Calculated properties

* L12 Cu3Al: r²SCAN (remark: metallic, and in good metals electrons carry most of the heat) electronic thermal conductivity LσT at room temperature (Wiedemann–Franz) 180 W m-1 K-1, longitudinal wave velocity 5.31 km s⁻¹, sound velocity vT (shear mode) 2.44 km s⁻¹, average sound velocity 2.75 km s⁻¹, Debye characteristic temperature 357 K, theoretical minimum κL 1.1 W m-1 K-1
* Ti2Rh intermetallic [#139]: r²SCAN (remark: metallic, and in good metals electrons carry most of the heat) electronic thermal conductivity LσT at room temperature (Wiedemann–Franz) 75 W m-1 K-1, B/G 1.92, longitudinal wave velocity 6.39 km s⁻¹, sound velocity vT (shear mode) 3.54 km s⁻¹, average sound velocity 3.95 km s⁻¹, Debye characteristic temperature 474 K, theoretical minimum κL 1.2 W m-1 K-1; vs measured: Ti2Rh (phase not stated): Debye temperature = 478 K (calorimetric)
* CrSi2-type NbGe2: r²SCAN (remark: metallic, and in good metals electrons carry most of the heat) electronic thermal conductivity LσT at room temperature (Wiedemann–Franz) 13 W m-1 K-1, B/G 1.33, longitudinal wave velocity 6.16 km s⁻¹, sound velocity vT (shear mode) 3.77 km s⁻¹, average sound velocity 4.16 km s⁻¹, Debye characteristic temperature 490 K, theoretical minimum κL 1.2 W m-1 K-1
* SmIrIn2 intermetallic [#63]: r²SCAN (remark: metallic, and in good metals electrons carry most of the heat) electronic thermal conductivity LσT at room temperature (Wiedemann–Franz) 21 W m-1 K-1, B/G 2.98, longitudinal wave velocity 3.69 km s⁻¹, sound velocity vT (shear mode) 1.78 km s⁻¹, average sound velocity 2.00 km s⁻¹, Debye characteristic temperature 211 K, theoretical minimum κL 0.51 W m-1 K-1